First-principles data

Ga2Mg2Te2S3 [P-3m1] / GW (G0W0 from r²SCAN) / theoretical minimum vertical gap between the valence and conduction bands 3.32 eV / QP weight at the VBM 0.78 / renormalisation factor Z at the conduction-band minimum 0.80 / theoretical band gap in the presence of spin-orbit coupling 2.24 eV / theoretical lowest direct bandgap including spin-orbit interaction 3.07 eV
Pd3RuSc10 [P63/mmc] / DFT-r2SCAN / Sc–Ru nearest-neighbor distance 2.57 Å / Sc–Pd nearest-neighbor distance 2.81 Å
(Al2O3)0.483(SiO2)0.276(Y2O3)0.138(B2O3)0.103 glass / r²SCAN+rVV10 (remark: a learned potential made the glass) / density ρ 3.408 g cm⁻³ / Young's modulus of elasticity 123.236 GPa / mean coordination of the cations 4.693 / average bond length d_avg 1.871 Å / per-atom formation energy -3.219 eV per atom
Zr6AlSn [P4/mmm] / DFT-r2SCAN / formation enthalpy -0.36 eV per atom
elpasolite GaNaRb2F6 / r²SCAN, at 300 K with vibrations / mean atomic volume at T = 300 K (r²SCAN, lattice vibrations included) 15.14 Å³/atom
Sn2AuNiLa [P4/nmm] / DFT-r2SCAN / bare intraband plasma frequency ħω_p 4.72 eV / minimum unscreened plasma energy over polarizations 3.98 eV / lowest bulk plasmon energy 12.92 eV / α_s (opaque sample) 44 % / visible light transmittance of a 10 nm film 29 % / hyperbolic bandwidth 0.00 eV
VScO3 [R-3] / DFT-r2SCAN (remark: the magnetic order is undecided) / max. atomic moment 1.51 μB / magnetic polarization J 0.00 T / ferromagnetic stabilization energy relative to the lowest competing magnetic order 0.0 meV per magnetic atom
4H-Ge [P63/mmc], S(Ge) defect (site 1 of 2), 1 out of 32 / DFT-r2SCAN (remark: doubtful) / substitution energy E_sub 1.03 eV
CaH2O2 [P-3m1], neutral Ca interstitial, 70-atom cell, from the pure elements / PET-OMat-S+D3(BJ) (machine-learned potential) / defect formation energy -1.17 eV
SnO2(001) [Pbcn], O termination above Sn, O, O, Sn, O, O and Sn / DFT-r2SCAN / O surface-atom displacement along the outward normal, referenced to the slab center 0.03 Å
Nb2Cu3K3Se8 [C2/c] / r²SCAN+rVV10 / Nb–Se nearest-neighbor distance 2.39 Å / Cu–Se nearest-neighbor distance 2.42 Å / K–Se nearest-neighbor distance 3.29 Å
Mo2FeAgO8 [P2/c] / r²SCAN+U, with HSE06's ε∞ / static relative permittivity 17.1
Zr68Cu14P18 glass / DFT-r2SCAN (remark: a learned potential made the glass) / density ρ 6.479 g cm⁻³ / average coordination number Z 11.823 / average bond length d_avg 3.029 Å / per-atom formation energy -0.524 eV per atom
Fe7Nb4Zr2(11-20) [R-3m] / DFT-r2SCAN / surface energy σ 2.52 J/m2
Y2PtN2 [I4/mmm] / DFT-r2SCAN / B/G 1.79 / v_l 5.68 km/s / transverse sound velocity 3.22 km/s / average acoustic velocity 3.58 km/s / Debye temperature 432 K / glass limit of κ_lat 1.1 W/mK
NiPS4 [C2/m] / DFT-HSE06 / maximum absolute local magnetic moment on Ni (atomic-sphere integration) 1.00 μB
Pd5Cu3 [Fmmm] / DFT-r2SCAN / occupation n_4d per Pd atom 9.4 / occupied Pd 4d band center relative to the Fermi level -2.62 eV / occupation n_3d per Cu atom 9.8 / occupied Cu 3d band center relative to the Fermi level -2.10 eV
HfZrCSe [R3m], on the lattice of HfZrCS / HSEsol+SOC / electronic DOS in a window of about ±0.2 eV centered on the Fermi energy 0.064 states/eV per atom
ScNiGa2 [Cmcm] / PBEsol+DMFT at 600 K with a fixed double counting, paramagnetic / DMFT gap in the paramagnetic phase 0.0 eV / effective mass enhancement from dynamical mean-field theory 1.07 / γ_DMFT per f.u. 3.5 mJ/(mol K²) / largest instantaneous local magnetic moment along one axis from DMFT 1.00 μB / DMFT long-time local moment along one axis in the paramagnetic state, maximum over sites 0.00 μB
Sr2FeAuO6 [C2/m] / r²SCAN+U / hull distance 73 meV atom⁻¹ / density ρ 7.06 g cm⁻³ / formation energy with SOC -1.861 eV per atom
PtLa4O7 [C2/m] / DFT-r2SCAN / occupation n_5d per La atom 1.2 / band center ε_5d − E_VBM of occupied La states -3.05 eV / occupation n_4f per La atom 0.2 / band center ε_4f − E_VBM of occupied La states -2.17 eV / occupation n_5d per Pt atom 8.2 / band center ε_5d − E_VBM of occupied Pt states -2.81 eV
Ga3CuY2 [Fmmm] / DFT-r2SCAN / small-sphere absorption in water over the 400–700 nm range 19 μm²/μm³ / small-sphere absorption in water over the 700–1350 nm range 6.6 μm²/μm³
MgMnZn6 [Pmm2] / DFT-r2SCAN / formation enthalpy -0.06 eV per atom
SrO2H2 [Pnma], V(H) defect, on the 4c site with fractional coordinates (0.41, 0.25, 0.19) / r²SCAN with HSE06 band edges / number of unpaired electrons (q = +1) 0.00 / number of unpaired electrons (q = 0) 1 / number of unpaired electrons (q = -1) 0.00